Lu2Fe3Ru [P6_3/mmc, hexagonal]; DFT-r2SCAN; magnetic moment 6.74 μB/formula unit
FeMnCo2Pd8 [P-31m, trigonal]; DFT-HSE06 (remark: another spin order may be lower); magnetic moment 13.43 μB/formula unit
TiCo2 [Cmmm, orthorhombic]; DFT-PBEsol; magnetic moment 0.27 μB per formula unit
Mg2RhAgSb2 [I-42d, tetragonal]; r²SCAN+rVV10; net magnetisation 0.00 μB per formula unit
TaCo2Al [Fm-3m]; r²SCAN+SOC; net moment 2.0 μB/formula unit
ZrGa2Ge [I-4m2, tetragonal]; DFT-r2SCAN; magnetic moment per formula unit 0.00 μB
CrAl4 [Im-3m, cubic]; DFT-r2SCAN; total magnetic moment per formula unit 0.00 μB
LaGa(BO3)2 [R-3c]; DFT-r2SCAN; total spin moment 0.00 μB/formula unit
Be3P2 [I41/acd]; HSEsol; total magnetic moment 0.00 μB per formula unit
Ca2Mn3FeC4 [C2, monoclinic]; DFT-r2SCAN (remark: doubtful; another spin order may be lower); net moment 1.64 μB/formula unit
HfTe2 [Fd-3m, cubic]; DFT-r2SCAN; net moment per formula unit 0.00 μB
GaGe3N5 [P6_3/mmc, hexagonal]; DFT-r2SCAN; net magnetic moment 0.00 μB/formula unit
Ba2Pb(PO4)2 [R-3m, rhombohedral]; DFT-r2SCAN; total spin moment 0.00 μB per formula unit
Ti3Se5 [P-1, triclinic]; DFT-r2SCAN; magnetic moment 0.77 μB per formula unit
KCr4Ni3O12 [Im-3, cubic]; DFT-r2SCAN (remark: another spin order may be lower); total magnetic moment per formula unit 13.0 μB
RuCoCuAl [P4mm]; PBEsol+SOC (remark: another spin order may be lower); net magnetic moment 1.56 μB per formula unit
Na3RuH7 [Imm2, orthorhombic]; DFT-r2SCAN; magnetic moment 0.00 μB per formula unit
TaP2 [Cmc21]; DFT-r2SCAN; magnetic moment 0.00 μB per formula unit
Ba3Os2C4 [Cmmm]; DFT-r2SCAN; net moment 0.00 μB/formula unit
CsVN2 [Cmce, orthorhombic]; DFT-r2SCAN; total magnetic moment per formula unit 0.00 μB
Fr3Sb2Cl9 [Pnma]; r²SCAN+rVV10; magnetic moment 0.00 μB per formula unit
Fe2NiPdTe8 [C2/m, monoclinic]; DFT-PBEsol (remark: another spin order may be lower); magnetic moment per formula unit 1.24 μB
Na2LiP [Cmcm, orthorhombic]; r²SCAN+rVV10; net magnetisation 0.00 μB per formula unit
Re3Co5 [Pmm2, orthorhombic]; DFT-PBEsol (remark: another spin order may be lower); total magnetic moment 4.78 μB/formula unit